Simulation summary

formula, space group, case, theory, result
SbAs3, #25, 121Sb Mössbauer spectroscopy, DFT-r2SCAN, Sb isomer shift relative to InSb -3.09 mm/s; nuclear quadrupole coupling constant of antimony 2.71 mm/s; Vzz at the Sb nucleus -6.18 ×10²¹ V/m²; electric field gradient asymmetry η at the antimony nucleus 0.58
Rb4SbBr, #15, 121Sb Mössbauer spectroscopy, r²SCAN+rVV10, Sb isomer shift relative to InSb 0.63 mm/s; nuclear quadrupole coupling constant of antimony -2.53 mm/s; Vzz at the Sb nucleus 5.78 ×10²¹ V/m²; electric field gradient asymmetry η at the antimony nucleus 0.28
CdSb2O6, #162, 121Sb Mössbauer spectroscopy, DFT-r2SCAN, Sb isomer shift relative to InSb 7.97 mm/s; nuclear quadrupole coupling constant of antimony -2.46 mm/s; Vzz at the Sb nucleus 5.61 ×10²¹ V/m²; electric field gradient asymmetry η at the antimony nucleus 0.00
Y3SbAs2, #71, 121Sb Mössbauer spectroscopy, r²SCAN+rVV10, Sb isomer shift relative to InSb 1.43 mm/s; nuclear quadrupole coupling constant of antimony 1.19 mm/s; Vzz at the Sb nucleus -2.70 ×10²¹ V/m²; electric field gradient asymmetry η at the antimony nucleus 0.39
CuMnSb, #216, 121Sb Mössbauer spectroscopy, DFT-r2SCAN, Sb isomer shift relative to InSb 1.50 mm/s; nuclear quadrupole coupling constant of antimony 0.08 mm/s; Vzz at the Sb nucleus -0.178 ×10²¹ V/m²; electric field gradient asymmetry η at the antimony nucleus 0.00
pyrochlore Hg2Sb2O7, -, 121Sb Mössbauer spectroscopy, DFT-r2SCAN, Sb isomer shift relative to InSb 8.81 mm/s; nuclear quadrupole coupling constant of antimony 1.17 mm/s; Vzz at the Sb nucleus -2.66 ×10²¹ V/m²; electric field gradient asymmetry η at the antimony nucleus 0.00
skutterudite Os4SrSb12, -, 121Sb Mössbauer spectroscopy, DFT-r2SCAN, Sb isomer shift relative to InSb 0.00 mm/s; nuclear quadrupole coupling constant of antimony 8.75 mm/s; Vzz at the Sb nucleus -20.0 ×10²¹ V/m²; electric field gradient asymmetry η at the antimony nucleus 0.43
TiYbSbO6, #149, 121Sb Mössbauer spectroscopy, DFT-r2SCAN, Sb isomer shift relative to InSb 8.26 mm/s; nuclear quadrupole coupling constant of antimony -1.26 mm/s; Vzz at the Sb nucleus 2.87 ×10²¹ V/m²; electric field gradient asymmetry η at the antimony nucleus 0.00
SnY4SbN, #63, 121Sb Mössbauer spectroscopy, r²SCAN+rVV10, Sb isomer shift relative to InSb 1.87 mm/s; nuclear quadrupole coupling constant of antimony 2.01 mm/s; Vzz at the Sb nucleus -4.60 ×10²¹ V/m²; electric field gradient asymmetry η at the antimony nucleus 0.11
CoSbS3, #62, 121Sb Mössbauer spectroscopy, DFT-r2SCAN, Sb isomer shift relative to InSb -5.47 mm/s; nuclear quadrupole coupling constant of antimony 10.16 mm/s; Vzz at the Sb nucleus -23.2 ×10²¹ V/m²; electric field gradient asymmetry η at the antimony nucleus 0.19
Ba5SiSb2, #62, 121Sb Mössbauer spectroscopy, r²SCAN+rVV10, Sb isomer shift relative to InSb 1.18 mm/s; nuclear quadrupole coupling constant of antimony -1.94 mm/s; Vzz at the Sb nucleus 4.42 ×10²¹ V/m²; electric field gradient asymmetry η at the antimony nucleus 0.86
AuAgSbTe3, #11, 121Sb Mössbauer spectroscopy, r²SCAN+rVV10, Sb isomer shift relative to InSb -4.65 mm/s; nuclear quadrupole coupling constant of antimony 3.14 mm/s; Vzz at the Sb nucleus -7.16 ×10²¹ V/m²; electric field gradient asymmetry η at the antimony nucleus 0.30
half-Heusler PdMnSb, -, 121Sb Mössbauer spectroscopy, DFT-r2SCAN, Sb isomer shift relative to InSb 1.16 mm/s; nuclear quadrupole coupling constant of antimony 0.00 mm/s